We ran r2SCAN with independent particles and HSE06's gap, where absorption reaches 1 per μm on Rb3MgTiBr9 [P-31m] and found that its absorption onset (α = 1 μm⁻¹) is 2.87 eV.